Calculated properties

| formula | symmetry | system | method | remark | result |
|---|---|---|---|---|---|
| Eu2TeF2 | I4/mmm | - | r2SCAN | - | mean Eu Bader volume 19.6 Å^3; mean Te Bader volume 43.9 Å^3; mean F Bader volume 13.8 Å^3 |
| Cs2HfO3 | Cmcm | - | r²SCAN shifted to the HSE06 gap | - | na(589 nm) 1.82; refractive index nb at 589 nm 1.87; refractive index for 589 nm light polarised parallel to the c-axis 1.84 |
| La8PtP3Te4 | R-3m | - | r²SCAN+rVV10 | - | mean La Bader volume 23.4 Å^3; mean Pt Bader volume 36.2 Å^3; mean P Bader volume 33.3 Å^3; mean Te Bader volume 42.0 Å^3 |
| Y2Ir3AlSi4 | P-4m2 | - | r2SCAN | - | stiffness coefficient c11 220 GPa; stiffness coefficient c12 118 GPa; stiffness coefficient c13 144 GPa; stiffness coefficient c33 259 GPa; stiffness coefficient c44 63.5 GPa; stiffness coefficient c66 33.1 GPa |
| Ag(001) on Nb-ended NbB2(0001) (aluminium diboride structure) | - | - | r²SCAN+rVV10 | - | interface separation energy 3.34 J m⁻²; interfacial work of adhesion (bounded above by 2γ of the metal) 2.59 J m⁻²; contact angle θ 0 °; interfacial distance 2.39 Å |
| ordered AsSeBr0.75Cl0.25 | Cm | using the Sb4Se4Br3Cl cell parameters | r²SCAN+D3(BJ) | - | lowest optical phonon frequency at Γ (imaginary shown as negative) -75.18 1/cm |
| A15 Ta3Au | Pm-3n | ε_[001] = +1%, uniaxial | LDA | - | DOS near EF (about ±0.2 eV) 1.428 states/eV per atom |
| magnesium metagermanate ilmenite | - | temperature: 300, grain: 20, mass of: Ge, mass: 24.3 | Boltzmann equation in r²SCAN, with Ge's mass set to 24.3 | - | average lattice thermal conductivity at room temperature for a grain size of 20 nm (BTE, r2SCAN, atomic mass of one element modified) 8.32 W m⁻¹ K⁻¹ |
| MgY2SiO6 | R-3 | neutral magnesium-site vacancy, 40-atom supercell | HSE06 | - | calculated largest energy gap near the Fermi level 6.340 eV; calculated electronic gap between occupied and empty levels 0.293 eV; total spin magnetic moment of the cell 2 μB; highest spin magnetic moment among all atomic sites 0.275 μB |
| amorphous Hf56Zr33La11 oxide | - | - | r2SCAN | a learned potential made the glass | zero-frequency dielectric constant 22.831 |
| CaAcAl3O7 | P21 | - | r2SCAN | - | E_hull 3 meV atom⁻¹; E_coh 6.46 eV atom⁻¹; theoretical density 4.72 g/cm³; spin-orbit-corrected formation energy per atom -3.435 eV atom⁻¹ |
| CaCu2F8 | I422 | holes | HSE06+SOC | The holes are so heavy that they may hop rather than move in bands, which the calculation assumes | peak thermoelectric power factor per relaxation time at room temperature 15 ×10¹⁰ W/(m K² s); peak thermoelectric power factor per relaxation time at 600 K 21 ×10¹⁰ W/(m K² s); peak thermoelectric power factor per relaxation time at 900 K 18 ×10¹⁰ W/(m K² s) |
| barium selenite | P21/m | - | r²SCAN+rVV10 | - | net magnetization 0.00 μB per atom |
| K2TeBr4 | I4/mmm | - | r²SCAN+rVV10 shifted to the HSE06 gap | - | calculated excess of the optical onset over the energy gap 0.26 eV; E_onset (direct absorption, α = 10/μm) 3.96 eV; absorption coefficient at 589 nm from direct transitions 0.00 per μm; theoretical maximum power conversion efficiency of a 0.5 μm thick solar cell from direct absorption 5.3 % |
| Li2MgPdF6 | P1 | - | r²SCAN shifted to the HSE06 gap | - | 589 nm refractive index along an indicatrix axis inclined at 60° to a 1.46; n (λ = 589 nm, E at 12° to b) 1.55; refractive index at 589 nm at 31° to the c axis 1.57 |
| Au(100) deposited on SnO(001), lattice match 2 | - | - | r²SCAN+rVV10 | this method failed a lab check: work of separation | work of separation per unit area 1.26 J m⁻² |
| Ba4CaCu2Fe4F28 | C2 | - | r²SCAN+U | - | stiffness coefficient c11 84.9 GPa; stiffness coefficient c12 35.5 GPa; stiffness coefficient c13 19.6 GPa; stiffness coefficient c22 84.5 GPa; stiffness coefficient c23 29.9 GPa; stiffness coefficient c33 67.0 GPa |
| Sr2Sn | Fm-3m | - | r2SCAN | - | energy separation between the two highest valence bands 0.00 eV |
| Ga4Sb3As | I-42m | (110) surface, ending in Ga over 2 Sb and, on the other side, ending in Ga2SbAs over Ga | r²SCAN+rVV10 | - | γ_avg 0.71 J m⁻²; mean direction-averaged surface stress (tensile positive) 0.5 N/m |
| PdIn2Br4Cl2 | I4/mmm | ε_[001] = -1%, uniaxial | PBEsol+DMFT | - | maximum long-time d-shell magnetic moment in the paramagnetic phase 0.024 μB; largest instantaneous d-shell magnetic moment 1.022 μB; m*/m_band 1.020 |
| GdIBr | Pm | - | r²SCAN+rVV10 | - | hole density-of-states effective mass 7.2 m_e; NV (300 K) 4.8e+20 cm⁻³; energy separation to the next valence band of the same spin 0.10 eV |
| Sr2Pd4InBi3 | P-4m2 | - | r²SCAN+rVV10 | - | theoretical density 9.12 g/cm³ |
| GaAlAsP | R3m | - | r²SCAN+SOC | - | undoped electrical conductivity over relaxation time at 900 K 0.00048 ×10¹⁸ per Ω m s |
| Zn2GeSe4 | I-42m | - | r²SCAN+rVV10 | - | theoretical density 5.14 g/cm³; energy above the convex hull of competing phases 5 meV atom⁻¹; E_coh 3.20 eV atom⁻¹ |